Computed values

C14H14CoO7 (C2/c, #15) by r2SCAN+rVV10 → cobalt electric field gradient (Vzz) 11.3 ×10²¹ V/m², EFG asymmetry parameter η at the Co site 0.75, abs(CQ) for Co 114 MHz, highest Co NQR frequency 23.0 MHz
BaMgBiSb (I4/mmm) by r2SCAN+rVV10 → barium electric field gradient (Vzz) 1.32 ×10²¹ V/m², EFG asymmetry parameter η at the Ba site 0.00, abs(CQ) for Ba 7.51 MHz, highest Ba NQR frequency 3.75 MHz, magnesium electric field gradient (Vzz) 0.12 ×10²¹ V/m², EFG asymmetry parameter η at the Mg site 0.00
ZrMg2Sc (P4/mmm, #123) by r2SCAN meta-GGA → scandium electric field gradient (Vzz) -0.76 ×10²¹ V/m², EFG asymmetry parameter η at the Sc site 0.00, abs(CQ) for Sc 4.06 MHz, highest Sc NQR frequency 0.870 MHz, magnesium electric field gradient (Vzz) -0.06 ×10²¹ V/m², EFG asymmetry parameter η at the Mg site 0.00
Pt8IrV2 (C2/m, #12) by r2SCAN meta-GGA → vanadium electric field gradient (Vzz) -1.49 ×10²¹ V/m², abs(CQ) for V 1.87 MHz, highest V NQR frequency 0.396 MHz
AuY6Sb2 (P-62m, #189) by r2SCAN+rVV10 → antimony electric field gradient (Vzz) -1.51 ×10²¹ V/m², EFG asymmetry parameter η at the Sb site 0.00, abs(CQ) for Sb 19.8 MHz, highest Sb NQR frequency 5.94 MHz
Zn2Ag4F9 (C2/c, #15) by r2SCAN meta-GGA → zinc electric field gradient (Vzz) -1.19 ×10²¹ V/m², EFG asymmetry parameter η at the Zn site 0.96, abs(CQ) for Zn 3.50 MHz, highest Zn NQR frequency 0.931 MHz
Rb2YPuO6 (Fm-3m) by r2SCAN+U → rubidium electric field gradient (Vzz) 0.00 ×10²¹ V/m², yttrium electric field gradient (Vzz) 0.00 ×10²¹ V/m², plutonium electric field gradient (Vzz) 0.00 ×10²¹ V/m², oxygen electric field gradient (Vzz) 5.23 ×10²¹ V/m², EFG asymmetry parameter η at the O site 0.00, abs(CQ) for O 3.24 MHz
Pt4RuNb5 (P4/mmm, #123) by r2SCAN meta-GGA → ruthenium electric field gradient (Vzz) 6.28 ×10²¹ V/m², EFG asymmetry parameter η at the Ru site 0.00, abs(CQ) for Ru 69.8 MHz, highest Ru NQR frequency 20.9 MHz
Zr2Ni2IrPtAl2 (P-4m2) by r2SCAN meta-GGA → zirconium electric field gradient (Vzz) -1.21 ×10²¹ V/m², EFG asymmetry parameter η at the Zr site 0.11, abs(CQ) for Zr 5.15 MHz, highest Zr NQR frequency 1.54 MHz, aluminum electric field gradient (Vzz) -0.39 ×10²¹ V/m²
RuB2 (Pmmn, #59) by r2SCAN meta-GGA → ruthenium electric field gradient (Vzz) 2.33 ×10²¹ V/m², EFG asymmetry parameter η at the Ru site 0.60, abs(CQ) for Ru 25.9 MHz, highest Ru NQR frequency 7.31 MHz, boron electric field gradient (Vzz) -0.62 ×10²¹ V/m², EFG asymmetry parameter η at the B site 0.70
C12H16Br2N4NiO4 (P21/c) by r2SCAN+rVV10 → nickel electric field gradient (Vzz) -6.65 ×10²¹ V/m², EFG asymmetry parameter η at the Ni site 0.97, abs(CQ) for Ni 26.0 MHz, highest Ni NQR frequency 14.9 MHz, bromine electric field gradient (Vzz) -5.67 ×10²¹ V/m², EFG asymmetry parameter η at the Br site 0.78
PtCo2 (I4/mmm, #139) by r2SCAN meta-GGA → cobalt electric field gradient (Vzz) 1.91 ×10²¹ V/m², EFG asymmetry parameter η at the Co site 0.00, abs(CQ) for Co 19.4 MHz, highest Co NQR frequency 4.16 MHz
Pt6SrNaB2 (P6/mmm, #191) by r2SCAN meta-GGA → sodium electric field gradient (Vzz) 2.94 ×10²¹ V/m², EFG asymmetry parameter η at the Na site 0.00, abs(CQ) for Na 7.39 MHz, highest Na NQR frequency 3.69 MHz, strontium electric field gradient (Vzz) 12.1 ×10²¹ V/m², EFG asymmetry parameter η at the Sr site 0.00
C16H26Cl4N2O8Pt (P-1, #2) by r2SCAN+rVV10 → nitrogen electric field gradient (Vzz) -1.99 ×10²¹ V/m², EFG asymmetry parameter η at the N site 0.36, abs(CQ) for N 0.984 MHz, highest N NQR frequency 0.828 MHz
C5H6N3NaO7 (P21/m) by r2SCAN+rVV10 → sodium electric field gradient (Vzz) 1.24 ×10²¹ V/m², EFG asymmetry parameter η at the Na site 0.78, abs(CQ) for Na 3.11 MHz, highest Na NQR frequency 1.71 MHz
CaFeNb2N4 (Cmcm) by r2SCAN meta-GGA → niobium electric field gradient (Vzz) -3.21 ×10²¹ V/m², EFG asymmetry parameter η at the Nb site 0.54, abs(CQ) for Nb 24.9 MHz, highest Nb NQR frequency 4.04 MHz
C7H8CuN4S2 (P-1) by r2SCAN+rVV10 → copper electric field gradient (Vzz) -4.93 ×10²¹ V/m², EFG asymmetry parameter η at the Cu site 0.94, abs(CQ) for Cu 26.2 MHz, highest Cu NQR frequency 14.9 MHz
MnCr3As4 (P2/m, #10) by r2SCAN meta-GGA → manganese electric field gradient (Vzz) -2.26 ×10²¹ V/m², EFG asymmetry parameter η at the Mn site 0.12, abs(CQ) for Mn 18.1 MHz, highest Mn NQR frequency 5.40 MHz
TaAgTeO6 (P-31c, #163) by r2SCAN meta-GGA → silver electric field gradient (Vzz) -0.061 ×10²¹ V/m², EFG asymmetry parameter η at the Ag site 0.00, tantalum electric field gradient (Vzz) 17.6 ×10²¹ V/m², EFG asymmetry parameter η at the Ta site 0.00, abs(CQ) for Ta 1348 MHz, highest Ta NQR frequency 289 MHz
C12H14Cl2N2O8 (P-1, #2) by r2SCAN+rVV10 → nitrogen electric field gradient (Vzz) -2.26 ×10²¹ V/m², EFG asymmetry parameter η at the N site 0.22, abs(CQ) for N 1.12 MHz, highest N NQR frequency 0.902 MHz, chlorine electric field gradient (Vzz) 0.38 ×10²¹ V/m², EFG asymmetry parameter η at the Cl site 0.54
Co3FeLaB (P6/mmm, #191) by r2SCAN meta-GGA → iron electric field gradient (Vzz) -9.11 ×10²¹ V/m², EFG asymmetry parameter η at the Fe site 0.00, cobalt electric field gradient (Vzz) 1.87 ×10²¹ V/m², EFG asymmetry parameter η at the Co site 0.74, abs(CQ) for Co 19.0 MHz, highest Co NQR frequency 3.82 MHz
ZnRuMn2N (P4/mmm, #123) by r2SCAN meta-GGA → nitrogen electric field gradient (Vzz) 0.44 ×10²¹ V/m², EFG asymmetry parameter η at the N site 0.00, abs(CQ) for N 0.218 MHz, highest N NQR frequency 0.164 MHz
ZnLa4Se3 (I4/mmm, #139) by r2SCAN+rVV10 → zinc electric field gradient (Vzz) 1.62 ×10²¹ V/m², EFG asymmetry parameter η at the Zn site 0.00, abs(CQ) for Zn 4.78 MHz, highest Zn NQR frequency 1.43 MHz
Ca3H5Br (Cmcm, #63) by r2SCAN meta-GGA → bromine electric field gradient (Vzz) -3.32 ×10²¹ V/m², EFG asymmetry parameter η at the Br site 0.51, abs(CQ) for Br 24.8 MHz, highest Br NQR frequency 12.9 MHz